First-principles data

We ran GGA-PBEsol on CsK4CuO2Se (space group P4/mmm) and found that its unit cell volume (9 atoms) is 255.6 Å³ and its volume per atom is 28.40 Å³.

We ran r²SCAN on Y3Rh9Si2Sb3 (space group P-62m) and found that its unit cell volume is 288.8 Å³ and its number of formula units Z is 1.

When RbLiMg2I6 (space group P-31m) is calculated with r2SCAN+rVV10, the unit cell volume is 394.8 Å³, the number of formula units Z is 1 and the volume per atom is 39.48 Å³.

When MgAl3B8 (space group Fmmm) is calculated with GGA-PBEsol, the unit cell volume (96 atoms) is 825.2 Å³.

We ran r2SCAN+rVV10 on C12H11Cl2N3Zn (space group P-1) and found that its unit cell volume is 621.2 Å³ and its number of atoms in the cell is 58.

When CTeO5 (space group P-1) is calculated with r2SCAN+rVV10, the unit cell volume is 864.5 Å³ and the number of formula units Z is 10.

We ran optB86b-vdW on PdAgNiSn2 (space group P3m1) and found that its unit cell volume is 92.29 Å³, its number of atoms in the cell is 5 and its volume per atom is 18.46 Å³.

We ran r²SCAN on Hf2Ta3VC6 (space group P3m1) and found that its unit cell volume (12 atoms) is 134.1 Å³.

We ran PET-MAD-S 1.6 (machine-learned potential) on PtPd2Zn (space group Pmmm) and found that its unit cell volume is 58.04 Å³ and its number of formula units Z is 1.

We ran r²SCAN on Ta8Li (space group I4/mmm) and found that its unit cell volume is 318.7 Å³ and its number of formula units Z is 2.

When InGaPAs (space group Cm) is calculated with MACE-MPA-0 (machine-learned potential), the unit cell volume is 402.5 Å³ and the number of formula units Z is 4.

We ran r²SCAN on Ca2MgRh4P3 (space group P-4m2) and found that its unit cell volume is 164.1 Å³ and its number of formula units Z is 1.

We ran r2SCAN+rVV10 on CsPdBr3 (space group Pm-3m) and found that its unit cell volume is 143.2 Å³ and its number of formula units Z is 1.

We ran GGA-PBE on Cd3HgS4 (space group P-43m) and found that its unit cell volume is 213.6 Å³ and its number of atoms in the cell is 8.

We ran r²SCAN on Nb4Mo3Ru (space group Pmmm) and found that its unit cell volume is 131.5 Å³ and its number of formula units Z is 1.

We ran r²SCAN on titanium (space group Pm-3n) (remark: doubtful) and found that its unit cell volume (8 atoms) is 142.2 Å³.

When Ba6Gd2Mo3O18 (space group R-3) is calculated with r²SCAN, the unit cell volume (hexagonal axes, Z = 3) is 1302 Å³.

We ran GGA-PBEsol on NaSrSbCl6 (space group P312) and found that its unit cell volume (9 atoms) is 262.1 Å³.

When La6TaO12 (space group P-1) is calculated with PBE0, the unit cell volume is 303.4 Å³ and the number of formula units Z is 1.

We ran PET-OMat-S (machine-learned potential) on Hf2W (space group C2/m) and found that its unit cell volume (12 atoms) is 239.3 Å³.

We ran r²SCAN on V6PdGa (space group Pm-3) and found that its unit cell volume (8 atoms) is 110.2 Å³.

We ran PET-OMAD-S (machine-learned potential) on L12 PtCu3 and found that its unit cell volume is 49.28 Å³, its number of atoms in the cell is 4 and its volume per atom is 12.32 Å³.

When In2Ga2PAs3 (space group R3m) is calculated with MACE-MPA-0 (machine-learned potential), the unit cell volume (hexagonal axes) is 622.6 Å³, the number of atoms in the cell is 24 and the volume per atom is 25.94 Å³.

When HfMoSn2S8 (space group C2/m) is calculated with MACE-MPA-0 (machine-learned potential), the unit cell volume (24 atoms) is 552.6 Å³ and the volume per atom is 23.02 Å³.

We ran MACE-MPA-0 (machine-learned potential) on BaEuTi2O6 (space group I-42m) and found that its unit cell volume (20 atoms) is 253.9 Å³.

When GeBiSbS4 (space group R3m) is calculated with LDA, the unit cell volume (hexagonal axes, Z = 3) is 466.1 Å³.

We ran RPBE on Ba6BiB3S12 (space group P2_1/c) (remark: it relaxed far from the starting structure) and found that its unit cell volume is 2482 Å³, its number of atoms in the cell is 88 and its volume per atom is 28.20 Å³.

When PbTa7O9 (space group P4/mmm) is calculated with OFR2, the unit cell volume (Z = 1) is 214.5 Å³.

When Sr2MgGa (space group P4/mmm) is calculated with r²SCAN, the unit cell volume (Z = 1) is 130.9 Å³.

When Mg2In5Ga (space group Cmcm) is calculated with r²SCAN, the unit cell volume (32 atoms) is 759.7 Å³.

We ran r²SCAN on Rb4Sc14Se14S7 (space group C2/m) and found that its unit cell volume is 1937 Å³ and its number of formula units Z is 2.

When FrYS2 (space group P63/mmc) is calculated with r²SCAN, the unit cell volume (Z = 2) is 239.3 Å³ and the volume per atom is 29.91 Å³.